DFT results

Crystal & Symmetry & Functional & Result \\
\hline
Cs2CeCu2Se4 & C2/m & r²SCAN+rVV10 & Cu quadrupolar coupling magnitude 6.84 MHz; highest zero-field quadrupole resonance frequency of the Cu nuclei 3.61 MHz \\
NbNiIn & I4mm & r2SCAN & Ni quadrupolar coupling magnitude 7.73 MHz; highest zero-field quadrupole resonance frequency of the Ni nuclei 3.87 MHz; electric field gradient (EFG) V$_{zz}$ at indium nuclei -7.79 ×10²¹ V/m²; indium electric field gradient (EFG) asymmetry parameter 0.00; In quadrupolar coupling magnitude 145 MHz; highest zero-field quadrupole resonance frequency of the In nuclei 24.2 MHz \\
Y$_{3}$Pd$_{2}$In$_{2}$ & Cmmm & r2SCAN & In quadrupolar coupling magnitude 133 MHz; highest zero-field quadrupole resonance frequency of the In nuclei 21.9 MHz \\
2H-BaMnO3 & P63/mmc & r²SCAN+U & Mn quadrupolar coupling magnitude 15.5 MHz; highest zero-field quadrupole resonance frequency of the Mn nuclei 4.64 MHz; electric field gradient (EFG) V$_{zz}$ at oxygen nuclei -7.03 ×10²¹ V/m²; oxygen electric field gradient (EFG) asymmetry parameter 0.00; O quadrupolar coupling magnitude 4.35 MHz; highest zero-field quadrupole resonance frequency of the O nuclei 1.31 MHz \\
BiCu2AlSe4 & I-42m & r²SCAN+rVV10 & Cu quadrupolar coupling magnitude 1.32 MHz; highest zero-field quadrupole resonance frequency of the Cu nuclei 0.659 MHz; electric field gradient (EFG) V$_{zz}$ at aluminum nuclei -1.01 ×10²¹ V/m²; aluminum electric field gradient (EFG) asymmetry parameter 0.00; Al quadrupolar coupling magnitude 3.58 MHz; highest zero-field quadrupole resonance frequency of the Al nuclei 1.07 MHz \\
BaMg$_{4}$Sn$_{2}$ & P4$_{2}$/mnm & r2SCAN & Mg quadrupolar coupling magnitude 3.19 MHz; highest zero-field quadrupole resonance frequency of the Mg nuclei 0.941 MHz; electric field gradient (EFG) V$_{zz}$ at tin nuclei 11.5 ×10²¹ V/m²; tin electric field gradient (EFG) asymmetry parameter 0.49 \\
SrCrIn$_{5}$ & P4/mmm & r2SCAN & Cr quadrupolar coupling magnitude 2.80 MHz; highest zero-field quadrupole resonance frequency of the Cr nuclei 1.40 MHz \\
potassium magnesium chloride (KMgCl$_{3}$) & Pnma & r2SCAN & Mg quadrupolar coupling magnitude 0.184 MHz; highest zero-field quadrupole resonance frequency of the Mg nuclei 0.053 MHz \\
KLiReF$_{6}$ & P-31c & r2SCAN & Li quadrupolar coupling magnitude 0.0085 MHz; highest zero-field quadrupole resonance frequency of the Li nuclei 0.0043 MHz; electric field gradient (EFG) V$_{zz}$ at rhenium nuclei 5.53 ×10²¹ V/m²; rhenium electric field gradient (EFG) asymmetry parameter 0.00; Re quadrupolar coupling magnitude 260 MHz; highest zero-field quadrupole resonance frequency of the Re nuclei 77.9 MHz \\
ZrTiCu$_{4}$ & P4/mmm & r2SCAN & Ti quadrupolar coupling magnitude 15.4 MHz; highest zero-field quadrupole resonance frequency of the Ti nuclei 3.30 MHz \\
Pd$_{6}$Cu$_{2}$Ge & C2/m & r2SCAN & Ge quadrupolar coupling magnitude 34.6 MHz; highest zero-field quadrupole resonance frequency of the Ge nuclei 5.49 MHz \\
NH4KI2 & I41/amd & r2SCAN & N quadrupolar coupling magnitude 0.091 MHz; highest zero-field quadrupole resonance frequency of the N nuclei 0.068 MHz; electric field gradient (EFG) V$_{zz}$ at hydrogen nuclei 3.13 ×10²¹ V/m²; hydrogen electric field gradient (EFG) asymmetry parameter 0.02; H quadrupolar coupling magnitude 0.216 MHz; highest zero-field quadrupole resonance frequency of the H nuclei 0.163 MHz \\
HfTiCu$_{2}$ & Pmmn & r2SCAN & Ti quadrupolar coupling magnitude 2.29 MHz; highest zero-field quadrupole resonance frequency of the Ti nuclei 0.490 MHz; electric field gradient (EFG) V$_{zz}$ at copper nuclei 1.44 ×10²¹ V/m²; copper electric field gradient (EFG) asymmetry parameter 0.23; Cu quadrupolar coupling magnitude 7.65 MHz; highest zero-field quadrupole resonance frequency of the Cu nuclei 3.86 MHz \\
C$_{15}$H$_{9}$BrCl$_{2}$O & P2$_{1}$ & r²SCAN+rVV10 & Br quadrupolar coupling magnitude 558 MHz; highest zero-field quadrupole resonance frequency of the Br nuclei 280 MHz \\
LaCu$_{2}$Si & R-3m & r2SCAN & Cu quadrupolar coupling magnitude 24.1 MHz; highest zero-field quadrupole resonance frequency of the Cu nuclei 12.1 MHz; electric field gradient (EFG) V$_{zz}$ at silicon nuclei 0.27 ×10²¹ V/m²; silicon electric field gradient (EFG) asymmetry parameter 0.00 \\
BiUVO$_{6}$ & P-31c & r²SCAN+U & V quadrupolar coupling magnitude 9.08 MHz; highest zero-field quadrupole resonance frequency of the V nuclei 1.95 MHz; electric field gradient (EFG) V$_{zz}$ at oxygen nuclei -3.57 ×10²¹ V/m²; oxygen electric field gradient (EFG) asymmetry parameter 0.74; O quadrupolar coupling magnitude 2.21 MHz; highest zero-field quadrupole resonance frequency of the O nuclei 0.610 MHz \\
BaAlB$_{4}$O$_{8}$(OH)·H$_{2}$O & C2/c & r2SCAN & Al quadrupolar coupling magnitude 2.46 MHz; highest zero-field quadrupole resonance frequency of the Al nuclei 0.720 MHz \\
Ba$_{3}$SrTa$_{2}$O$_{9}$ & P6$_{3}$/mmc & r2SCAN & Ta quadrupolar coupling magnitude 1093 MHz; highest zero-field quadrupole resonance frequency of the Ta nuclei 234 MHz \\
CsRbRuO$_{4}$ & P2$_{1}$/m & r2SCAN & Rb quadrupolar coupling magnitude 15.5 MHz; highest zero-field quadrupole resonance frequency of the Rb nuclei 8.02 MHz; electric field gradient (EFG) V$_{zz}$ at ruthenium nuclei 0.37 ×10²¹ V/m²; ruthenium electric field gradient (EFG) asymmetry parameter 0.80; Ru quadrupolar coupling magnitude 4.16 MHz; highest zero-field quadrupole resonance frequency of the Ru nuclei 1.14 MHz \\
HfRuRhGe & I-4m2 & r2SCAN & Ge quadrupolar coupling magnitude 4.30 MHz; highest zero-field quadrupole resonance frequency of the Ge nuclei 0.717 MHz \\
Sr2Ca3As3 & P63/mcm & r²SCAN+rVV10 & Ca quadrupolar coupling magnitude 3.82 MHz; highest zero-field quadrupole resonance frequency of the Ca nuclei 0.773 MHz; electric field gradient (EFG) V$_{zz}$ at arsenic nuclei 4.85 ×10²¹ V/m²; arsenic electric field gradient (EFG) asymmetry parameter 0.53; As quadrupolar coupling magnitude 36.5 MHz; highest zero-field quadrupole resonance frequency of the As nuclei 19.1 MHz \\
Ti2MnIr2CuAl2 & P-4m2 & r2SCAN & Mn quadrupolar coupling magnitude 12.6 MHz; highest zero-field quadrupole resonance frequency of the Mn nuclei 3.79 MHz; electric field gradient (EFG) V$_{zz}$ at aluminum nuclei -0.74 ×10²¹ V/m²; aluminum electric field gradient (EFG) asymmetry parameter 0.57; Al quadrupolar coupling magnitude 2.64 MHz; highest zero-field quadrupole resonance frequency of the Al nuclei 0.749 MHz \\
PdGeSb & P21/c & r2SCAN & Ge quadrupolar coupling magnitude 58.3 MHz; highest zero-field quadrupole resonance frequency of the Ge nuclei 9.19 MHz; electric field gradient (EFG) V$_{zz}$ at antimony nuclei 7.61 ×10²¹ V/m²; antimony electric field gradient (EFG) asymmetry parameter 0.13; Sb quadrupolar coupling magnitude 99.9 MHz; highest zero-field quadrupole resonance frequency of the Sb nuclei 29.9 MHz \\
SrCaSn2Cl8 & P-1 & r²SCAN+rVV10 & Ca quadrupolar coupling magnitude 1.12 MHz; highest zero-field quadrupole resonance frequency of the Ca nuclei 0.225 MHz; electric field gradient (EFG) V$_{zz}$ at tin nuclei -7.57 ×10²¹ V/m²; tin electric field gradient (EFG) asymmetry parameter 0.33 \\
Sr$_{2}$Mg$_{3}$AlSn$_{4}$ & P-4m2 & r2SCAN & Al quadrupolar coupling magnitude 2.65 MHz; highest zero-field quadrupole resonance frequency of the Al nuclei 0.796 MHz \\
Cs2CaMgBi2 & P-4m2 & r²SCAN+rVV10 & Ca quadrupolar coupling magnitude 0.815 MHz; highest zero-field quadrupole resonance frequency of the Ca nuclei 0.175 MHz; electric field gradient (EFG) V$_{zz}$ at magnesium nuclei 0.76 ×10²¹ V/m²; magnesium electric field gradient (EFG) asymmetry parameter 0.00; Mg quadrupolar coupling magnitude 3.64 MHz; highest zero-field quadrupole resonance frequency of the Mg nuclei 1.09 MHz \\
LaPdIn4 & Cmcm & r2SCAN & Pd quadrupolar coupling magnitude 24.3 MHz; highest zero-field quadrupole resonance frequency of the Pd nuclei 6.92 MHz \\
ScMg$_{14}$In & P4/mmm & r2SCAN & In quadrupolar coupling magnitude 20.6 MHz; highest zero-field quadrupole resonance frequency of the In nuclei 3.44 MHz \\
TiGeTe$_{6}$ & C2/m & r²SCAN+rVV10 & Ge quadrupolar coupling magnitude 52.5 MHz; highest zero-field quadrupole resonance frequency of the Ge nuclei 8.74 MHz \\
MnZrSe$_{3}$ & C2/m & r2SCAN & Zr quadrupolar coupling magnitude 5.96 MHz; highest zero-field quadrupole resonance frequency of the Zr nuclei 1.78 MHz \\
VNiGa$_{2}$ & P4/mmm & r2SCAN & Ni quadrupolar coupling magnitude 16.3 MHz; highest zero-field quadrupole resonance frequency of the Ni nuclei 8.17 MHz; electric field gradient (EFG) V$_{zz}$ at gallium nuclei 5.65 ×10²¹ V/m²; gallium electric field gradient (EFG) asymmetry parameter 0.87; Ga quadrupolar coupling magnitude 23.4 MHz; highest zero-field quadrupole resonance frequency of the Ga nuclei 13.1 MHz \\
MgVO$_{3}$ & Cmcm & r²SCAN+U & V quadrupolar coupling magnitude 9.83 MHz; highest zero-field quadrupole resonance frequency of the V nuclei 2.11 MHz \\